DFT results

DFT-HSE06 run on Ta-W-Ru compound Ta4WRu3 (space group P4/mmm, No. 123) finished: volume = 15.9 Å³ per atom
DFT-HSE06 run on antiperovskite AlDy3C, n-type carriers finished: highest power factor over relaxation time (300 K) = 4.1 ×10¹⁰ W/(m K² s), highest power factor over relaxation time (600 K) = 14 ×10¹⁰ W/(m K² s), highest power factor over relaxation time (900 K) = 25 ×10¹⁰ W/(m K² s)